Computed values

| crystal | symmetry | method | remark | E_form [eV atom⁻¹] | lab value |
|---|---|---|---|---|---|
| InAlSe3 | Cmc2_1 | vdW-DF-cx | doubtful: it includes the strain energy of another functional's geometry | -0.71 | - |
| Zn3BiI3 | Pm | MS-PBEl | doubtful: it includes the strain energy of another functional's geometry | -0.29 | - |
| CoP2O7 | P2_1/c | r²SCAN+U | - | -1.88 | - |
| NaFeO2 | P2_13 | HSE06 | - | -1.69 | Na2Fe2O4 (phase not stated): formation enthalpy = -1330.5 kJ/mol (298 K) |
| K2ReH9 | P-62m | BEEF-vdW | - | -0.20 | - |
| ScTiSbO6 | P321 | r²SCAN+rVV10 | - | -2.80 | - |
| ZrMoSi2 | Pmc21 | HSE06 | - | -0.52 | - |
| Ca3Zn2In9 | Immm | r2SCAN | - | -0.34 | - |